| Compound | Symmetry | System | Theory | Remark | Result |
|---|---|---|---|---|---|
| LiHoO2 | P2_1/c | holes in the valence band | HSE06 | - | Seebeck coefficient at 300 K (doping 1e+18 per cm³) 742 μV/K; Seebeck coefficient at 300 K (doping 1e+19 per cm³) 545 μV/K; Seebeck coefficient at 300 K (doping 1e+20 per cm³) 351 μV/K; Seebeck coefficient at 300 K (doping 1e+21 per cm³) 174 μV/K |
| CoAs2 | Pnnm | n-type carriers | r2SCAN+SOC | The undoped crystal's own electrons and holes change the coefficient by 10 μV/K or more up to 10²¹ per cm³ at 300 K, up to 10²¹ at 600 K and up to 10²¹ at 900 K, and the second set's often at heavier doping and lower temperature too. Those values hang on the overlap, and on giving electrons and holes the same relaxation time. r2SCAN can close a real gap. HSE06 gives these bands no gap | Seebeck coefficient at 300 K (doping 1e+18 per cm³) -8 μV/K; Seebeck coefficient at 300 K (doping 1e+19 per cm³) -8 μV/K; Seebeck coefficient at 300 K (doping 1e+20 per cm³) -8 μV/K; Seebeck coefficient at 300 K (doping 1e+21 per cm³) -7 μV/K |
| Mg2ZnN2 | C2/m | holes in the valence band | HSE06+SOC | - | Seebeck coefficient at 300 K (doping 1e+18 per cm³) 750 μV/K; Seebeck coefficient at 300 K (doping 1e+19 per cm³) 551 μV/K; Seebeck coefficient at 300 K (doping 1e+20 per cm³) 354 μV/K; Seebeck coefficient at 300 K (doping 1e+21 per cm³) 168 μV/K |
| MgTiTeO6 | P-31c | holes in the valence band | HSE06+SOC | - | Seebeck coefficient at 300 K (doping 1e+18 per cm³) 785 μV/K; Seebeck coefficient at 300 K (doping 1e+19 per cm³) 587 μV/K; Seebeck coefficient at 300 K (doping 1e+20 per cm³) 389 μV/K; Seebeck coefficient at 300 K (doping 1e+21 per cm³) 202 μV/K |
| BaSb2O6 | P-31m | electrons | r2SCAN+SOC | - | Seebeck coefficient at 300 K (doping 1e+18 per cm³) -390 μV/K; Seebeck coefficient at 300 K (doping 1e+19 per cm³) -201 μV/K; Seebeck coefficient at 300 K (doping 1e+20 per cm³) -63 μV/K |
| SrGeSe2 | Pmc2_1 | holes in the valence band | r2SCAN+SOC | The undoped crystal's own electrons and holes change the coefficient by 10 μV/K or more up to 10¹⁸ per cm³ at 900 K, and the second set's often at heavier doping and lower temperature too. Those values hang on the gap, and on giving electrons and holes the same relaxation time. r2SCAN usually makes a gap too narrow. HSE06 gives these bands a gap of 1.07 eV | Seebeck coefficient at 300 K (doping 1e+18 per cm³) 475 μV/K; Seebeck coefficient at 300 K (doping 1e+19 per cm³) 286 μV/K; Seebeck coefficient at 300 K (doping 1e+20 per cm³) 137 μV/K; Seebeck coefficient at 300 K (doping 1e+21 per cm³) 59 μV/K |
| MgGe2O5 | C2/c | holes in the valence band | r2SCAN+SOC | - | Seebeck coefficient at 300 K (doping 1e+18 per cm³) 699 μV/K; Seebeck coefficient at 300 K (doping 1e+19 per cm³) 501 μV/K; Seebeck coefficient at 300 K (doping 1e+20 per cm³) 306 μV/K; Seebeck coefficient at 300 K (doping 1e+21 per cm³) 134 μV/K |
| HgCd2Te3 | Cc | n-type carriers | r2SCAN+SOC | The undoped crystal's own electrons and holes change the coefficient by 10 μV/K or more up to 10¹⁸ per cm³ at 900 K, and the second set's often at heavier doping and lower temperature too. Those values hang on the gap, and on giving electrons and holes the same relaxation time. r2SCAN usually makes a gap too narrow. HSE06 gives these bands a gap of 0.72 eV | Seebeck coefficient at 300 K (doping 1e+18 per cm³) -131 μV/K; Seebeck coefficient at 300 K (doping 1e+19 per cm³) -44 μV/K |
| SiSeS | C2/m | holes in the valence band | HSE06+SOC | - | Seebeck coefficient at 300 K (doping 1e+18 per cm³) 613 μV/K; Seebeck coefficient at 300 K (doping 1e+19 per cm³) 416 μV/K; Seebeck coefficient at 300 K (doping 1e+20 per cm³) 224 μV/K; Seebeck coefficient at 300 K (doping 1e+21 per cm³) 69 μV/K |
| CaGaB3O7 | Cmme | holes in the valence band | r2SCAN+SOC | - | Seebeck coefficient at 300 K (doping 1e+18 per cm³) 589 μV/K; Seebeck coefficient at 300 K (doping 1e+19 per cm³) 393 μV/K; Seebeck coefficient at 300 K (doping 1e+20 per cm³) 219 μV/K; Seebeck coefficient at 300 K (doping 1e+21 per cm³) 114 μV/K |
| NdRh3C | Pm-3m | holes in the valence band | r2SCAN+SOC | The undoped crystal's own electrons and holes change the coefficient by 10 μV/K or more up to 10²¹ per cm³ at 300 K, up to 10²¹ at 600 K and up to 10²¹ at 900 K, and the second set's often at heavier doping and lower temperature too. Those values, of which some even have their sign reversed, hang on the overlap, and on giving electrons and holes the same relaxation time. r2SCAN can close a real gap. In the DFT code and without spin-orbit coupling, HSE06 gives these bands no gap | Seebeck coefficient at 300 K (doping 1e+18 per cm³) -7 μV/K; Seebeck coefficient at 300 K (doping 1e+19 per cm³) -7 μV/K; Seebeck coefficient at 300 K (doping 1e+20 per cm³) -7 μV/K; Seebeck coefficient at 300 K (doping 1e+21 per cm³) -4 μV/K |
| MgGa2TeO6 | C2/c | n-type carriers | HSE06+SOC | - | Seebeck coefficient at 300 K (doping 1e+18 per cm³) -533 μV/K; Seebeck coefficient at 300 K (doping 1e+19 per cm³) -336 μV/K; Seebeck coefficient at 300 K (doping 1e+20 per cm³) -150 μV/K; Seebeck coefficient at 300 K (doping 1e+21 per cm³) -37 μV/K |
| SrCaZnP2 | Cmc2_1 | holes in the valence band | r2SCAN+SOC | The undoped crystal's own electrons and holes change the coefficient by 10 μV/K or more up to 10¹⁸ per cm³ at 600 K and up to 10¹⁹ at 900 K, and the second set's often at heavier doping and lower temperature too. Those values hang on the gap, and on giving electrons and holes the same relaxation time. r2SCAN usually makes a gap too narrow. HSE06 gives these bands a gap of 0.99 eV | Seebeck coefficient at 300 K (doping 1e+18 per cm³) 427 μV/K; Seebeck coefficient at 300 K (doping 1e+19 per cm³) 236 μV/K; Seebeck coefficient at 300 K (doping 1e+20 per cm³) 85 μV/K; Seebeck coefficient at 300 K (doping 1e+21 per cm³) 26 μV/K |
| Ba3Ga2Sb4 | C2/m | n-type carriers | HSE06+SOC | - | Seebeck coefficient at 300 K (doping 1e+20 per cm³) -11 μV/K; Seebeck coefficient at 300 K (doping 1e+21 per cm³) -12 μV/K |
| SrAu2SnSe4 | I222 | n-type carriers | r2SCAN+SOC | The undoped crystal's own electrons and holes change the coefficient by 10 μV/K or more up to 10¹⁸ per cm³ at 900 K, and the second set's often at heavier doping and lower temperature too. Those values hang on the gap, and on giving electrons and holes the same relaxation time. r2SCAN usually makes a gap too narrow. HSE06 gives these bands a gap of 1.28 eV | Seebeck coefficient at 300 K (doping 1e+18 per cm³) -411 μV/K; Seebeck coefficient at 300 K (doping 1e+19 per cm³) -227 μV/K; Seebeck coefficient at 300 K (doping 1e+20 per cm³) -106 μV/K; Seebeck coefficient at 300 K (doping 1e+21 per cm³) -63 μV/K |
| SrCa5O6 | C2/m | holes in the valence band | HSE06+SOC | - | Seebeck coefficient at 300 K (doping 1e+18 per cm³) 638 μV/K; Seebeck coefficient at 300 K (doping 1e+19 per cm³) 441 μV/K; Seebeck coefficient at 300 K (doping 1e+20 per cm³) 253 μV/K; Seebeck coefficient at 300 K (doping 1e+21 per cm³) 106 μV/K |